First-principles data

r2SCAN+D3(BJ) predicts that S1 Se3 Ta1 W1 [Pm] (+1.5% biaxial strain in the (001) plane, other dimensions held) has a softest optical mode frequency at q = 0 (negative if unstable) of 59.70 cm-1.

r²SCAN predicts that In3AlSb4 [Pm] has a softest optical mode frequency at q = 0 (negative if unstable) of 32.92 cm-1.

PET-OMat-S (machine-learned potential) predicts that As1 B2 N1 [R3m] (on the lattice of B2NP) has a softest optical mode frequency at q = 0 (negative if unstable) of 125.3 cm-1.

optB88-vdW predicts that Ir2PdGa3 [P4/mmm] has a softest optical mode frequency at q = 0 (negative if unstable) of 42.53 cm-1.

HSE gives Al3 Cu1 Pt2 [P-3m1] a softest optical mode frequency at q = 0 (negative if unstable) of 58.82 cm-1.

HSE gives Al4 Ga2 N5 P1 [P3m1] a softest optical mode frequency at q = 0 (negative if unstable) of 72.98 cm-1.

HSE gives ordered Cs₁.₅Na₀.₅Mo₀.₅W₀.₅O₄ [P3m1] a softest optical mode frequency at q = 0 (negative if unstable) of 27.01 cm-1.

GGA-PBEsol gives Ag1 B1 Se2 [Cc] (at 4 GPa) a softest optical mode frequency at q = 0 (negative if unstable) of 47.97 cm-1.